- K2CdHfSe4 (potassium cadmium hafnium selenide) (P2/m, No. 10): r2SCAN+rVV10 m_e* 0.55 m_e
- C6H2Br2N2O (P212121): r2SCAN+rVV10 m_e* 4.19 m_e
- C10H9BrN2O3 (P-1, No. 2): r2SCAN+rVV10 m_e* 6.90 m_e
- ordered Rb0.5Li0.5CuCl2 (I222, No. 23): r2SCAN+rVV10 m_e* 0.64 m_e
- Lu2(CN2)3 (R-3c, No. 167): DFT (r2SCAN) m_e* 2.10 m_e
- Na2SeO4 (Fddd, No. 70): DFT (r2SCAN) m_e* 0.54 m_e
- K2Cu3CoF12 (P-1): r2SCAN+U m_e* 2.80 m_e
- C8H2F4O4 (C2/m, No. 12), at 4.5 GPa: HSE06+D3 (remark: doubtful) m_e* 2.81 m_e
- C14H19CrNO2S2 (P-1, No. 2): r2SCAN+rVV10 m_e* 10.00 m_e
- CSe2 (Pa-3, No. 205), at 3 GPa: hybrid DFT (HSE06) (remark: doubtful) m_e* 1.25 m_e
- YAgSSe (P21, No. 4): AM05 m_e* 0.41 m_e
- CsAuSe2 (P4/mbm): DFT (r2SCAN) m_e* 0.56 m_e
- Sr2ZnO2Br2 (C2/m, No. 12): r2SCAN+D3(BJ)-ATM m_e* 0.38 m_e
- La2OSeF2 (R-3m, No. 166): DFT (r2SCAN) m_e* 1.70 m_e
- InAl4P4Sb (R3m), +1% biaxial strain in the (0001) plane: SCAN m_e* 0.36 m_e
- C11H14BrNO2 (P-1, No. 2): r2SCAN+rVV10 m_e* 21.00 m_e